DFT-r2SCAN predicts that Ge2SeS (space group P21/m, #11) has a formation energy of -0.18 eV/atom.
DFT-r2SCAN gives NaPdZn (space group I4/mmm, #139) a formation energy of -0.25 eV/atom.